Simulation summary

r2SCAN + spin-orbit coupling predicts that Co2Ni2Pt (#12) has a μ₀M_spin of 1.13 T.
PBEsol predicts that CsRbAu2 (P4/mmm) has a bulk modulus of 16 GPa.
r2SCAN predicts that NaZn5 (#191) has a reflectance at 450 nm of 66 %, a reflectance at 550 nm of 67 %, a reflectance at 633 nm of 74 % and a reflectance at 650 nm of 78 %.
r2SCAN gives TiGeO4 (I-4m2) an average vibrational frequency of the titanium atoms of 349 1/cm, an average vibrational frequency of the germanium atoms of 270 1/cm and an average vibrational frequency of the oxygen atoms of 480 1/cm.
r2SCAN predicts that Er2Ti3Si4 (P41212) has a 5d-projected local density of states at the Fermi level per eV per erbium atom of 0.60, a 3d-projected local density of states at the Fermi level per eV per titanium atom of 1.19 and a 3p-projected local density of states at the Fermi level per eV per silicon atom of 0.10.
r2SCAN predicts that La4Os6O19 (#197) has a principal component of the electric field gradient at the lanthanum site of 8.39 ×10²¹ V/m², an EFG asymmetry parameter η at the La site of 0.14, a La quadrupolar coupling constant CQ (absolute value) of 41.8 MHz and a highest ν_NQR(La) of 8.94 MHz.
HSE06 gives TaNi (#123) a softest optical mode frequency at q = 0 (negative if unstable) of 169.4 1/cm.
r2SCAN gives Ti6RuTe2 (P-62m) an average Bader volume of Ti of 12.7 Å^3, an average Bader volume of Ru of 26.5 Å^3 and an average Bader volume of Te of 28.9 Å^3.